Li3Ag2AuAt6 (P31m) by DFT-PBEsol -> unit cell volume (12 atoms) 427.1 Å³, volume per atom 35.59 Å³
Sb2Se2S (Pnma) by HSE06+D3 -> volume of the unit cell 501.0 Å³, number of atoms in the cell 20
Sr2Bi2S5 (P-3m1) by r²SCAN+rVV10 -> cell volume (9 atoms) 239.7 Å³
Ti7SiC8 (P3m1, No. 156) by GFN1-xTB (tight binding) -> unit cell volume 180.9 Å³, number of atoms in the cell 16
SnIn2SiO6 (I4/m, No. 87) by MACE-MPA-0 (machine-learned potential) -> unit cell volume 231.1 Å³, number of atoms in the cell 20, volume per atom 11.55 Å³
YNi2B2C (I4/mmm, No. 139) by DFT-PBEsol -> unit cell volume (12 atoms) 126.7 Å³
CsAuF4 (I4/mcm, No. 140) by r²SCAN+rVV10 -> cell volume V 490.6 Å³, number of atoms in the cell 24
Eu2Sc2Ge2O (I4/mmm, No. 139) by DFT (r2SCAN) -> volume of the unit cell 300.7 Å³, number of formula units Z 2, volume per atom 21.48 Å³